crystal; symmetry; method; remark; result
Al2CoPt; P2_1; HSE06; another spin order may be lower; magnetic moment 1.15 μB/formula unit
BeCaO2; P3_121; r²SCAN+rVV10; -; net moment 0.00 μB/formula unit